With PET-OMat (a learned potential that was trained on PBE), at its own relaxed structure and not DFT's, we obtain for pyrite-type manganese disulfide a volume of the unit cell (Z = 4) of 227.3 Å³ and a volume per atom of 18.94 Å³.

With r2SCAN, we obtain for thallium lead iodide (space group Cmcm) a unit cell volume (20 atoms) of 845.1 Å³.

Calculations on CuIn7Au4 (space group P-43m) with AM05 yield a unit cell volume (Z = 1) of 267.8 Å³ and a volume per atom of 22.32 Å³.

With r2SCAN, we obtain for InK2H5 (space group P4/mmm) a volume of the conventional unit cell of 142.2 Å³ and a number of atoms in the cell of 8.

Calculations on TaTiGe (space group P-62m) with PBEsol yield a volume of the unit cell (9 atoms) of 143.7 Å³.

Calculations on Mo3TaS4Se4 (space group P3m1) with GFN1-xTB (tight binding) (remark: doubtful: it relaxed to a cell whose proportions differ from the given one's by over 8%) yield a unit cell volume of 223.7 Å³ and a number of atoms in the cell of 12.

Calculations on Al3In2N4Sb (space group Imm2) with PET-OMat-S (machine-learned potential) yield a cell volume V of 308.2 Å³ and a number of formula units Z of 2.

Calculations on Pt2RuW2Si4 (space group P3m1) with LDA yield a unit-cell volume (Z = 1) of 144.5 Å³ and a volume per atom of 16.05 Å³.

Calculations on IrPt3Cu8Te7I8 (space group Cm) with r2SCAN yield a unit-cell volume (Z = 2) of 1541 Å³.

With r2SCAN, we obtain for tantalum nitride (space group P6_3mc) a volume of the conventional unit cell (Z = 2) of 51.79 Å³.

With r2SCAN, we obtain for rutile magnesium fluoride (space group P4_2/mnm) a unit cell volume of 65.10 Å³, a number of formula units Z of 2 and a volume per atom of 10.85 Å³.

Calculations on V3FeO6 (space group R3) with r²SCAN+U yield a volume of the conventional unit cell (hexagonal axes, 30 atoms) of 304.2 Å³ and a volume per atom of 10.14 Å³.

Calculations on lead sulfide (space group Cmcm) with r²SCAN+rVV10 yield a unit cell volume of 206.4 Å³ and a number of atoms in the cell of 8.

Calculations on ordered Ga0.75Al0.25As (space group P-4m2) with PET-OMat-S (machine-learned potential) yield a volume of the unit cell (8 atoms) of 190.0 Å³.

Calculations on Al2NiFe (space group P4/mmm) with EAM (force field) yield a unit cell volume of 53.36 Å³ and a number of atoms in the cell of 4.

With r2SCAN, we obtain for Zn2CdHg3S3Te3 (space group Cm) a unit cell volume (Z = 2) of 676.9 Å³ and a volume per atom of 28.21 Å³.

Calculations on calcium carbonate (space group Cc) with r2SCAN yield a unit-cell volume (60 atoms) of 748.8 Å³ and a volume per atom of 12.48 Å³.

With r2SCAN, we obtain for Ir5La2B4 (space group Fmmm) a unit cell volume of 637.1 Å³, a number of atoms in the cell of 44 and a volume per atom of 14.48 Å³.

With r²SCAN+D3(BJ), we obtain for Sn4GeS4Se6 (space group P3m1) a unit-cell volume (15 atoms) of 363.3 Å³.

With r2SCAN, we obtain for BaAl2SiSn (space group P3m1) a unit-cell volume of 135.2 Å³ and a number of formula units Z of 1.

With PET-OMat-S (machine-learned potential), we obtain for CdZnTe2 (space group P-4m2) a unit cell volume of 131.3 Å³, a number of formula units Z of 1 and a volume per atom of 32.82 Å³.

Calculations on Ta2Ge3 (space group I4/mmm) with PET-OMat-S (machine-learned potential) yield a conventional cell volume (Z = 2) of 167.5 Å³.

With MACE-MPA-0 (machine-learned potential), we obtain for VMnFe4 (space group P-6m2) a cell volume of 143.6 Å³, a number of formula units Z of 2 and a volume per atom of 11.96 Å³.

With PBEsol, we obtain for Al5TaTi2 (space group I4/mmm) a volume of the unit cell of 250.5 Å³, a number of atoms in the cell of 16 and a volume per atom of 15.66 Å³.

Calculations on MoTaAs2 (space group P-6m2) with r2SCAN yield a unit cell volume (4 atoms) of 66.96 Å³ and a volume per atom of 16.74 Å³.

Calculations on Ag4Cu2Y3 (space group C2/m) with r2SCAN yield a unit cell volume of 372.2 Å³ and a number of atoms in the cell of 18.

With LAK, we obtain for HfTe4 (space group P4/mcc) a unit cell volume (Z = 2) of 340.0 Å³ and a volume per atom of 34.00 Å³.

With PET-MAD-S 1.6 (machine-learned potential), we obtain for TaK2SbO6 (space group P4/mmm) a cell volume of 126.2 Å³ and a number of formula units Z of 1.

With r2SCAN, we obtain for Ta4TiC4As (space group P6_3/mmc) a volume of the conventional unit cell of 241.8 Å³ and a number of formula units Z of 2.

Calculations on CoFe3YB (space group P6/mmm) with r2SCAN yield a conventional cell volume (12 atoms) of 157.9 Å³.

With r²SCAN+SOC, we obtain for SnNb2Zr2Ge (space group Cmcm) a volume of the unit cell of 479.6 Å³, a number of formula units Z of 4 and a volume per atom of 19.98 Å³.

With PBEsol, we obtain for Zn2Cu6N (space group Fm-3m) a unit-cell volume (36 atoms) of 413.8 Å³ and a volume per atom of 11.49 Å³.